{"formula": "Sn2Ni3Cu3", "sg": "Fmmm, no. 69", "xc": "PET-OMat-S (machine-learned potential)", "average volume per atom [Å³ per atom]": 14}
{"formula": "AlScMg3N4", "sg": "P63mc, no. 186", "xc": "r2SCAN meta-GGA", "computed minimum direct energy gap [eV]": 1.70}
{"formula": "BiCeTl2S4", "sg": "P2/m, no. 10", "xc": "r2SCAN+rVV10", "per-atom electron population of the occupied Bi(6s) states": 2.0, "Bi 6s-band center vs. VBM (occupied states) [eV]": -11.14, "per-atom electron population of the occupied Bi(6p) states": 2.1, "per-atom electron population of the occupied S(3p) states": 4.6, "S 3p-band center vs. VBM (occupied states) [eV]": -3.28}
{"formula": "CrEuTeO6", "sg": "P-31c, no. 163", "xc": "r2SCAN meta-GGA", "Eu magnetic moment [μ_B]": 6.15, "Cr magnetic moment [μ_B]": 2.25}
{"formula": "RhCa2SrO5", "sg": "Immm, no. 71", "xc": "r2SCAN meta-GGA", "single-crystal elastic constant C44 [GPa]": 75.4, "single-crystal elastic constant C55 [GPa]": 70.2, "single-crystal elastic constant C66 [GPa]": 22.4}
{"formula": "GaN(10-10) with a ZrMo2 overlayer", "xc": "r2SCAN with HSE06 band edges", "remark": "this method failed its lab check", "electron injection barrier [eV]": 0.82, "hole injection barrier [eV]": 2.34}
{"formula": "ZnRuMnV", "sg": "F-43m, no. 216", "xc": "r2SCAN meta-GGA", "V magnetic moment [μ_B]": -1.37, "Mn magnetic moment [μ_B]": 3.27, "Ru magnetic moment [μ_B]": 0.40}
{"formula": "TaPdGe", "sg": "P-6m2", "xc": "DFT (PBEsol)", "remark": "without LO-TO splitting", "ω_max(Γ) [1/cm]": 251}